Simulation summary

- orthorhombic Sr2MgSb2 (space group Cmc21), strontium vacancy defect (VSr), 4a position with (x, y, z) = (0, 0.03, 0): r2SCAN+rVV10 with HSE06 band edges acceptor ionization energy (-/0) 0.05 eV, E_c − ε(-/0) 1.32 eV, ε(2-/-) − E_v 0.18 eV, E_c − ε(2-/-) 1.18 eV
- Ba2Sc2O5 (space group P4/mmm): HSE06 lowest optical-branch frequency at the BZ center (negative for an imaginary mode) 66.83 cm-1
- tetragonal LiCuAu2 (space group P4/mmm): r2SCAN average Bader volume per Li atom 3.1 Å³, average Bader volume per Cu atom 11.9 Å³, average Bader volume per Au atom 21.5 Å³
- hexagonal PrPd3Zn2 (space group P6/mmm): r2SCAN bulk modulus 125 GPa